Computed values

compound & space group & method & result \\
\hline
TaNi3 & Pmmn & LDA & volume of the conventional unit cell 92.22 Å³; number of atoms in the cell 8 \\
Ta$_{2}$Ru & I4/mmm, No. 139 & BEEF-vdW & volume of the conventional unit cell 100.9 Å³; number of formula units Z 2 \\